Computed values

Formula	Space group	System	Method	Strain-induced change in total energy [meV/atom]	Mean in-plane stress (negative in compression) [GPa]
InAl2N3	I-4m2	-1.5% biaxial strain in the (001) plane	optB88-vdW	3.959	-3.464